First-principles data

r2SCAN+rVV10 gives monoclinic BaSr2CaTe4 (P2/m, no. 10) a hole mass (at 12° from [101]) of 0.64 m_e, a hole mass (along b) of 0.66 m_e and a hole mass (at 12° from [10−1]) of 0.67 m_e.

r2SCAN+rVV10 gives rhombohedral KGdTe2 (R-3m, no. 166) a hole mass (in the ab plane) of 0.44 m_e and a hole mass (along c) of 2.4 m_e.

DFT-r2SCAN predicts that orthorhombic CaY2F8 (Fmm2, no. 42) has a hole mass (along b) of 14 m_e and a hole mass (along c) of 19 m_e.

r2SCAN+rVV10 predicts that triclinic RuW2Te4 (P1, no. 1) has a hole mass (at 19° from [11−1]) of 0.53 m_e, a hole mass (at 16° from [1−10]) of 1.2 m_e and a hole mass (at 16° from [111]) of 2.0 m_e.